| Crystal | Symmetry | Functional | Longest Mo–X distance (X = first-shell neighbor) [Å] |
|---|---|---|---|
| MoC (molybdenum monocarbide) | Cmcm | r2SCAN meta-GGA | 2.145 |